AgCuZnSiTe₄ in I4̄, tetragonal; r2SCAN and r2SCAN+rVV10; electronic permittivity 10.7; ionic permittivity 1.93; refractive index 3.27; birefringence 0.090; reflectance below the gap 0.283; electronic polarisability 40.5 Å³ per formula unit
LiFeAlH₆ in R3, rhombohedral; r²SCAN; mass that it can give off as H2 6.31 %